Calculated properties

L12 Pt3In (Pm-3m) | LDA | unit-cell volume (Z = 1): 62.12 Å³
B2NAs (P-6m2, no. 187) | rev-vdW-DF2 | unit-cell volume (Z = 1): 53.47 Å³
In4Al4P4Sb3As (Cm) | SevenNet-l3i5 (machine-learned potential) | unit-cell volume (32 atoms): 873.5 Å³
Cu8Ti15TaO40 (P1) | HSE | unit-cell volume (64 atoms): 683.5 Å³ | volume per atom: 10.68 Å³